compound	symmetry	case	method	remark	result
Ti10Ga3Sb3	Fmm2	-	DFT (PBEsol)	-	bulk modulus B0 130 GPa
MnPt₅Ge	P4/mmm	-	DFT (r2SCAN)	-	resistivity–mean free path product along the worst axis 12.8 ×10⁻¹⁶ Ω m²; spin polarization of the current 26 %
rutile SnO2	P42/mnm	neutral O vacancy, O-rich	DFT (r2SCAN)	-	formation energy before geometry optimization 4.61 eV; net magnetic moment change Δμ 0.0 Bohr magnetons
Mg₂In₅Bi₅	C2/m	-	r²SCAN+rVV10	-	bandwidth of hyperbolic dispersion 0.00 eV; absorptive part ε2 of the interband dielectric function averaged from 800 to 2500 nm 55
AgCuIn₂S₄	I4̄2m	-	r²SCAN with spin–orbit coupling	The undoped crystal's own electrons and holes change the coefficient by 10 μV/K or more up to 10¹⁹ per cm³ at 600 K and up to 10²⁰ at 900 K, and the second set's often at heavier doping and lower temperature too. Those values, of which some even have their sign reversed, hang on the gap, and on giving electrons and holes the same relaxation time. r2SCAN usually makes a gap too narrow. HSE06 gives these bands a gap of 1.09 eV	intrinsic σ/τ along the a axis at 300 K 0.0054 ×10¹⁸ per Ω m s; intrinsic σ/τ along the a axis at 600 K 0.26 ×10¹⁸ per Ω m s; intrinsic σ/τ along the a axis at 900 K 1.2 ×10¹⁸ per Ω m s; undoped electrical conductivity over relaxation time along the c axis at 300 K 0.0045 ×10¹⁸ per Ω m s; undoped electrical conductivity over relaxation time along the c axis at 600 K 0.23 ×10¹⁸ per Ω m s; undoped electrical conductivity over relaxation time along the c axis at 900 K 1.0 ×10¹⁸ per Ω m s
Nb₃W₅	Pmm2	-	PET-OMAD-S (machine-learned potential)	-	wavenumber of the lowest-lying optical phonon at the Brillouin zone centre (negative if imaginary) 109.7 cm^-1
Ag₂SiSe₃	P2₁/c	interstitial silicon (Siᵢ)	r²SCAN with HSE06 band edges	further charges may be stable	no. of unpaired electrons for defect charge +2 0.00; no. of unpaired electrons for defect charge 0 0.00; no. of unpaired electrons for defect charge -1 1
cristobalite-type BPO4	I-4	electrons	HSE06 with spin–orbit coupling	-	Seebeck coefficient α for a doping density of 1e+18/cm³ at 300 K -418 μV K⁻¹; Seebeck coefficient α for a doping density of 1e+19/cm³ at 300 K -226 μV K⁻¹; Seebeck coefficient α for a doping density of 1e+20/cm³ at 300 K -76 μV K⁻¹
Na₃ScU₂S₆	C2/m	-	DFT (r2SCAN)	-	magnitude of the Sc spin magnetic moment with spin-orbit coupling 0.17 Bohr magnetons; magnitude of the U spin magnetic moment with spin-orbit coupling 2.35 Bohr magnetons; total spin magnetic moment with spin-orbit coupling 5.77 μB per formula unit
InGeSe₃	P3̄1m	negative charge carriers (e⁻)	r²SCAN with spin–orbit coupling	-	peak τ-scaled power factor σS²/τ at 600 K under the constraint abs(S) ≥ 100 μV K⁻¹ 4.2 ×10¹⁰ W/(m K² s); peak τ-scaled power factor σS²/τ at 900 K under the constraint abs(S) ≥ 100 μV K⁻¹ 8.5 ×10¹⁰ W/(m K² s)
RuIr₃O₈	Immm	double counting: following, bands: r2scan, kelvin: 600	r²SCAN+DMFT at 600 K, paramagnetic	-	calculated paramagnetic-phase band gap from dynamical mean-field theory 0.0 eV; DMFT mass enhancement 1.12; Sommerfeld coefficient γ per formula unit from DMFT 16.4 mJ/(mol K²); maximum persistent local magnetic moment along one axis in the paramagnetic state (DMFT) 0.27 Bohr magnetons; largest unscreened (instantaneous) local moment along one axis within DMFT 1.39 Bohr magnetons
Gd2Ni2Al	Immm	-	DFT (r2SCAN)	-	average volume per atom 18.9 Å³ per atom
La₂Ni₄AlP₃	P4̄m2	neutral missing lanthanum atom (V_La), 30-atom cell, μi = μi(pure element)	r²SCAN+SOC	doubtful: it includes the strain energy of another functional's geometry	defect formation enthalpy ΔHf 4.50 eV
ordered Zr₂In₀.₅Ga₀.₅	I422	-	PET-OMAD-S (machine-learned potential)	-	bulk modulus B0 100 GPa
a-O₀.₆Al₀.₄	-	boron substituting for aluminum (B_Al), site-averaged	hybrid DFT (HSE06)	this method failed its lab check; a learned potential made the glass; the carrier often lies away from the defect	(1+/0) defect level above the top of the valence band 0.61 eV; (1+/0) defect level below the bottom of the conduction band 4.86 eV
PtSn₁₁O₂₄	Pmmm	-	DFT (r2SCAN)	-	modulus of elasticity in shear 98 GPa; E-modulus 255 GPa